DFT results

Task: estimate the LDA+U result for ordered Mg0.5Cd0.5O [R-3m].
Answer: lowest q = 0 optical phonon frequency ν_opt (minus sign if imaginary) 162.5 1/cm, average electronic part of the relative permittivity 4.577, static refractive index n(0) averaged over directions 2.139 and Δn (n_e − n_o) 0.047